Simulation summary

Mg2Ir3PtSi4 [P-4m2] | r2SCAN | bulk modulus K 178 GPa
Co4NiPt [Pmn21], 2 + 2 superlattice | EAM (force field) | bulk modulus K 185 GPa
trigonal Co2Ga2Ge [P-3m1, #164] | PET-OMat-S (machine-learned potential) | bulk modulus K 140 GPa
tetragonal Zn2SiO4 (zinc silicate) [I-42m, #121] | r2SCAN | bulk modulus K 113 GPa
tetragonal HfTa4Sb4 [I4/m, #87] | PET-MAD-S 1.6 (machine-learned potential) | bulk modulus K 118 GPa
orthorhombic HgZn3Te4 [Pmn21, #31] | r2SCAN | bulk modulus K 47 GPa
monoclinic SrGd3Ti4O12 [Pm, #6] | r2SCAN | bulk modulus K 189 GPa
Fe8N [I4/mmm] | r2SCAN | bulk modulus K 195 GPa
orthorhombic Ba4ZnAl3 [Pmm2, #25] | r2SCAN | bulk modulus K 24 GPa
hexagonal Sm3BeCrS7 [P63, #173] | r2SCAN | bulk modulus K 63 GPa
tetragonal MgZn4Ga4 [I4/mmm, #139] | r2SCAN | bulk modulus K 69 GPa
monoclinic Sr5CaSSe3Te2 [Cm, #8] | SevenNet-0 (machine-learned potential) | bulk modulus K 38 GPa